Simulation summary

Cu3Au-type Mn3Ge, uniaxial [001] strain of -2.4%; HSE06 (remark: doubtful; without LO-TO splitting); maximum zone-center phonon frequency (no LO-TO splitting) 230 1/cm